[r²SCAN] MgSn(BO3)2 [R-3], evaluated at temperature T = 300 K: median phonon mean free path for heat conduction = 58 nm, median heat-carrier speed = 4.0 km/s, median heat-carrier lifetime = 13 ps
[r²SCAN] copper titanate [P-1], evaluated at temperature T = 300 K: median phonon mean free path for heat conduction = 54 nm, median heat-carrier speed = 3.7 km/s, median heat-carrier lifetime = 13 ps
[r²SCAN] SrMoN3 [P1], evaluated at temperature T = 300 K: median phonon mean free path for heat conduction = 30 nm, median heat-carrier speed = 3.0 km/s, median heat-carrier lifetime = 9.2 ps
[r²SCAN+U] MnVF4 [P21/c], evaluated at temperature T = 300 K: median phonon mean free path for heat conduction = 21 nm, median heat-carrier speed = 2.8 km/s, median heat-carrier lifetime = 6.2 ps
[r²SCAN] BaMnAsF [P4/nmm], at 600 K: median phonon mean free path for heat conduction = 16 nm, median heat-carrier speed = 2.1 km/s, median heat-carrier lifetime = 7.2 ps
[r²SCAN] Sc2OSe2 [C2/m], evaluated at temperature T = 300 K: median phonon mean free path for heat conduction = 35 nm, median heat-carrier speed = 2.6 km/s, median heat-carrier lifetime = 12 ps
[r²SCAN+rVV10] Bi2Sn2Te5 [P-3m1], evaluated at temperature T = 300 K: median phonon mean free path for heat conduction = 11 nm, median heat-carrier speed = 1.1 km/s, median heat-carrier lifetime = 7.4 ps
[r²SCAN+rVV10] CoMnSe2 [P-4m2], evaluated at temperature T = 300 K: median phonon mean free path for heat conduction = 27 nm, median heat-carrier speed = 1.7 km/s, median heat-carrier lifetime = 15 ps
[r²SCAN+rVV10] SrIn2As2 [P63/mmc], evaluated at temperature T = 300 K: median phonon mean free path for heat conduction = 37 nm, median heat-carrier speed = 2.0 km/s, median heat-carrier lifetime = 21 ps
[r²SCAN] Tb3ONSe2 [C2/m], evaluated at temperature T = 600 K: median phonon mean free path for heat conduction = 13 nm, median heat-carrier speed = 2.1 km/s, median heat-carrier lifetime = 6.3 ps
[r²SCAN+rVV10] RbLuSe2 [R-3m], evaluated at temperature T = 300 K: median phonon mean free path for heat conduction = 20 nm, median heat-carrier speed = 1.7 km/s, median heat-carrier lifetime = 11 ps
[r²SCAN] MgPtO3 [R3c], evaluated at temperature T = 600 K: median phonon mean free path for heat conduction = 49 nm, median heat-carrier speed = 3.3 km/s, median heat-carrier lifetime = 14 ps